Formula & Space group & System & Functional & Remark & (110) out-of-plane strain [%] \\
\hline
TiWCu & P4/nmm & +2.4% biaxial strain in the (110) plane & r2SCAN & - & -1.847 \\
C2Mg & P4_2/mnm, No. 136 & biaxially strained by -0.8% in the (110) plane & r2SCAN & - & 0.227 \\
Fe3Mn2Ni2 & I4mm, No. 107 & biaxially strained by -2% in the (110) plane & PBEsol & doubtful & 1.642 \\